Simulation summary

BaCaHf2O6 in Fm-3m; SevenNet-l3i5 (machine-learned potential); unit cell volume: 573.7 Å³; number of formula units Z: 4
cadmium copper oxide CdCu3O4 in R-3m, #166; SevenNet-l3i5 (machine-learned potential); unit cell volume (hexagonal axes, Z = 3): 251.2 Å³
intermetallic Gd6AuBi2 in P-62m, #189; r2SCAN meta-GGA; unit cell volume (9 atoms): 266.9 Å³; volume per atom: 29.66 Å³
CoIn8Ga7Sb16 in I-42m; r2SCANh; unit cell volume: 2012 Å³; number of formula units Z: 2; volume per atom: 31.43 Å³
Au in Fm-3m; WC; unit cell volume: 68.41 Å³; number of atoms in the cell: 4; volume per atom: 17.10 Å³
nickel titanium telluride NiTi2Te4 in C2/m, #12; vdW-DF-C09; unit cell volume (Z = 2): 315.1 Å³; volume per atom: 22.50 Å³
intermetallic PdAg5 in Cmmm, #65; r2SCAN+D3(BJ)-ATM; unit cell volume: 199.3 Å³; number of atoms in the cell: 12; volume per atom: 16.61 Å³
CdZn2S3 in P3m1; DFT-LDA; unit cell volume: 122.1 Å³; number of formula units Z: 1; volume per atom: 20.35 Å³
C22H32S4 in P-1; r2SCAN+rVV10; unit cell volume: 506.3 Å³; number of atoms in the cell: 58; volume per atom: 8.730 Å³
nickel antimonide Ni3Sb in R-3m, #166; PET-OMat-S (machine-learned potential); unit cell volume (hexagonal axes): 174.5 Å³; number of formula units Z: 3
hafnium tin zirconium nitride HfSn3Zr4N2 in Fmmm, #69; MACE-MPA-0 (machine-learned potential); unit cell volume: 801.7 Å³; number of atoms in the cell: 40
SrNi2Si in Pmmn; DFT (PBEsol); unit cell volume (8 atoms): 143.9 Å³
KAsTe2 in P4/mbm; DFT (PBEsol); unit cell volume: 252.2 Å³; number of atoms in the cell: 8; volume per atom: 31.52 Å³
intermetallic Ru2CuAl3 in P3m1, #156; HSE06 hybrid DFT; unit cell volume: 83.79 Å³; number of atoms in the cell: 6
GeSi6 in R3m, #160; DFT-LDA; unit cell volume (hexagonal axes, Z = 6): 848.9 Å³
lithium lanthanum rhodium antimonide LiLaRhSb in F-43m, #216; PET-OMAD-S (machine-learned potential); unit cell volume (16 atoms): 313.5 Å³